We ran r²SCAN+rVV10 on RbK2YI6 [R3, No. 146] and found that its distance to the convex hull is 40 meV/atom, its atomisation energy per atom is 3.22 eV per atom, its ρ_calc is 3.55 g cm⁻³ and its DFT+SOC formation energy is -1.628 eV per atom.